Task: estimate the r²SCAN result for Sc2MgPt4Ga (space group R-3m).
Answer: number of 3d electrons per scandium atom in filled states 1.8, band center ε_3d − E$_F$ of occupied Sc states -3.21 eV, number of 5d electrons per platinum atom in filled states 9.1, band center ε_5d − E$_F$ of occupied Pt states -3.63 eV, number of 4s electrons per gallium atom in filled states 1.2 and band center ε_4s − E$_F$ of occupied Ga states -7.25 eV

Q: What does r²SCAN give for Bi2CmO4I (space group P4/mmm)?
A: The number of 6s electrons per bismuth atom in filled states is 1.7, the mean energy of the filled bismuth 6s states measured from the valence band edge is -9.34 eV, the number of 6p electrons per bismuth atom in filled states is 1.5, the mean energy of the filled bismuth 6p states measured from the valence band edge is -4.28 eV, the Cm 6d PDOS per atom integrated over occupied states is 1.1 and the centre of the filled Cm 6d band with respect to the valence band maximum is -3.88 eV.

Q: What does r²SCAN give for Pt$_6$Ru$_3$La$_{14}$ (space group P3m1, trigonal)?
A: The number of 5d electrons per lanthanum atom in filled states is 2.1, the band center ε_5d − E$_F$ of occupied La states is -2.05 eV, the number of 4f electrons per lanthanum atom in filled states is 0.2, the band center ε_4f − E$_F$ of occupied La states is -2.12 eV, the number of 4d electrons per ruthenium atom in filled states is 7.4 and the band center ε_4d − E$_F$ of occupied Ru states is -2.07 eV.

Q: What does r²SCAN give for IrNi$_3$La$_4$ (space group Pmm2, orthorhombic)?
A: The number of 5d electrons per iridium atom in filled states is 8.0 and the band center ε_5d − E$_F$ of occupied Ir states is -2.49 eV.

Task: estimate the r²SCAN result for P$_3$TeO$_9$ (space group Cc, monoclinic).
Answer: number of 2p electrons per oxygen atom in filled states 4.8 and mean energy of the filled oxygen 2p states measured from the valence band edge -4.76 eV

Task: estimate the r²SCAN result for ZrSnB$_2$O$_6$ (space group R-3, rhombohedral).
Answer: number of 2p electrons per boron atom in filled states 1.0, mean energy of the filled boron 2p states measured from the valence band edge -5.50 eV, number of 2p electrons per oxygen atom in filled states 4.9 and mean energy of the filled oxygen 2p states measured from the valence band edge -3.84 eV

Q: What does r²SCAN+rVV10 give for IrNiCa$_2$ (space group R3m, rhombohedral)?
A: The number of 3d electrons per nickel atom in filled states is 8.9, the band center ε_3d − E$_F$ of occupied Ni states is -1.98 eV, the number of 5d electrons per iridium atom in filled states is 8.5 and the band center ε_5d − E$_F$ of occupied Ir states is -2.44 eV.

Q: What does r²SCAN give for Ac2O3 (space group P-3m1)?
A: The number of 6d electrons per actinium atom in filled states is 1.1, the mean energy of the filled actinium 6d states measured from the valence band edge is -1.72 eV, the number of 5f electrons per actinium atom in filled states is 0.4, the mean energy of the filled actinium 5f states measured from the valence band edge is -1.14 eV, the number of 2p electrons per oxygen atom in filled states is 4.7 and the mean energy of the filled oxygen 2p states measured from the valence band edge is -1.18 eV.

Q: What does r²SCAN+rVV10 give for LaYBiAs (space group R3m)?
A: The number of 5d electrons per lanthanum atom in filled states is 2.0, the number of 4f electrons per lanthanum atom in filled states is 0.2, the band center ε_4f − E$_F$ of occupied La states is -1.44 eV, the number of 4d electrons per yttrium atom in filled states is 1.9, the number of 6s electrons per bismuth atom in filled states is 1.6 and the band center ε_6s − E$_F$ of occupied Bi states is -10.32 eV.

Task: estimate the r²SCAN+U result for V$_2$TiMnO$_6$ (space group P1, triclinic).
Answer: number of 3d electrons per manganese atom in filled states 5.2, mean energy of the filled manganese 3d states measured from the valence band edge -2.98 eV, number of 3d electrons per titanium atom in filled states 1.9, mean energy of the filled titanium 3d states measured from the valence band edge -5.04 eV, number of 3d electrons per vanadium atom in filled states 3.1 and mean energy of the filled vanadium 3d states measured from the valence band edge -2.54 eV

Q: What does r²SCAN+rVV10 give for SbCl$_4$F (space group I-4, tetragonal)?
A: The number of 2p electrons per fluorine atom in filled states is 5.6 and the mean energy of the filled fluorine 2p states measured from the valence band edge is -4.23 eV.

Q: What does r²SCAN give for AlMn$_4$V$_3$ (space group Pmmm, orthorhombic)?
A: The number of 3d electrons per vanadium atom in filled states is 3.9, the band center ε_3d − E$_F$ of occupied V states is -1.89 eV, the number of 3d electrons per manganese atom in filled states is 5.8, the band center ε_3d − E$_F$ of occupied Mn states is -2.54 eV, the number of 3p electrons per aluminum atom in filled states is 2.7 and the band center ε_3p − E$_F$ of occupied Al states is -3.34 eV.

Task: estimate the r²SCAN+U result for CrTiSbO6 (space group P42nm).
Answer: number of 5p electrons per antimony atom in filled states 1.0, mean energy of the filled antimony 5p states measured from the valence band edge -5.58 eV, number of 2p electrons per oxygen atom in filled states 5.0 and mean energy of the filled oxygen 2p states measured from the valence band edge -3.33 eV

Task: estimate the r²SCAN result for ordered FeAs$_{0.5}$P$_{1.5}$ (space group Pm, monoclinic).
Answer: number of 3d electrons per iron atom in filled states 7.0, mean energy of the filled iron 3d states measured from the valence band edge -1.65 eV, number of 4s electrons per arsenic atom in filled states 1.6, mean energy of the filled arsenic 4s states measured from the valence band edge -10.95 eV, number of 4p electrons per arsenic atom in filled states 3.4 and mean energy of the filled arsenic 4p states measured from the valence band edge -3.81 eV

Task: estimate the r²SCAN+rVV10 result for PuAgCsSeS$_2$ (space group P2$_1$/m, monoclinic).
Answer: number of 5p electrons per cesium atom in filled states 6.0, band center ε_5p − E$_F$ of occupied Cs states -8.40 eV, number of 4d electrons per silver atom in filled states 9.8, band center ε_4d − E$_F$ of occupied Ag states -3.91 eV, number of 6d electrons per plutonium atom in filled states 2.4 and number of 5f electrons per plutonium atom in filled states 5.0

Q: What does r²SCAN give for In$_3$Sc$_{10}$Sb$_3$ (space group P-62m, hexagonal)?
A: The number of 3d electrons per scandium atom in filled states is 1.8, the band center ε_3d − E$_F$ of occupied Sc states is -1.41 eV, the number of 5s electrons per indium atom in filled states is 1.3, the band center ε_5s − E$_F$ of occupied In states is -5.74 eV, the number of 5p electrons per indium atom in filled states is 2.9 and the band center ε_5p − E$_F$ of occupied In states is -1.74 eV.

Task: estimate the r²SCAN result for Mo$_3$Bi$_2$O$_{12}$ (space group C2/c, monoclinic).
Answer: number of 2p electrons per oxygen atom in filled states 4.8 and mean energy of the filled oxygen 2p states measured from the valence band edge -2.71 eV

Task: estimate the r²SCAN result for MgHg2 (space group I4/mmm).
Answer: number of 5d electrons per mercury atom in filled states 10 and band center ε_5d − E$_F$ of occupied Hg states -7.88 eV

Task: estimate the r²SCAN+rVV10 result for K2Sn3Br8 (space group C2/m).
Answer: number of 3p electrons per potassium atom in filled states 6.0, mean energy of the filled potassium 3p states measured from the valence band edge -12.85 eV, number of 5s electrons per tin atom in filled states 2.0, mean energy of the filled tin 5s states measured from the valence band edge -4.81 eV, number of 5p electrons per tin atom in filled states 1.4 and number of 4p electrons per bromine atom in filled states 5.5

Q: What does r²SCAN+rVV10 give for LaIn3Bi2 (space group C2/c)?
A: The number of 5d electrons per lanthanum atom in filled states is 2.2, the band center ε_5d − E$_F$ of occupied La states is -2.33 eV, the number of 4f electrons per lanthanum atom in filled states is 0.2, the band center ε_4f − E$_F$ of occupied La states is -1.26 eV, the number of 5s electrons per indium atom in filled states is 1.3 and the band center ε_5s − E$_F$ of occupied In states is -4.99 eV.

Task: estimate the r²SCAN result for LaMgTl (space group P-62m).
Answer: number of 5d electrons per lanthanum atom in filled states 2.2, band center ε_5d − E$_F$ of occupied La states -1.78 eV, number of 4f electrons per lanthanum atom in filled states 0.1, band center ε_4f − E$_F$ of occupied La states -1.12 eV, number of 6s electrons per thallium atom in filled states 1.4 and band center ε_6s − E$_F$ of occupied Tl states -7.01 eV

Q: What does r²SCAN+rVV10 give for Nb$_2$TiTe$_6$ (space group C2/m, monoclinic)?
A: The number of 5p electrons per tellurium atom in filled states is 4.2 and the band center ε_5p − E$_F$ of occupied Te states is -2.97 eV.

Q: What does r²SCAN give for Yb2Sn (space group P63/mmc)?
A: The number of 5d electrons per ytterbium atom in filled states is 1.6, the band center ε_5d − E$_F$ of occupied Yb states is -2.62 eV, the number of 4f electrons per ytterbium atom in filled states is 13.8, the band center ε_4f − E$_F$ of occupied Yb states is -0.25 eV, the number of 5s electrons per tin atom in filled states is 1.1 and the band center ε_5s − E$_F$ of occupied Sn states is -7.45 eV.

Q: What does r²SCAN give for Pd$_5$La$_3$ (space group P-62m, hexagonal)?
A: The number of 5d electrons per lanthanum atom in filled states is 2.0, the band center ε_5d − E$_F$ of occupied La states is -2.57 eV, the number of 4f electrons per lanthanum atom in filled states is 0.2, the band center ε_4f − E$_F$ of occupied La states is -2.54 eV, the number of 4d electrons per palladium atom in filled states is 9.3 and the band center ε_4d − E$_F$ of occupied Pd states is -3.19 eV.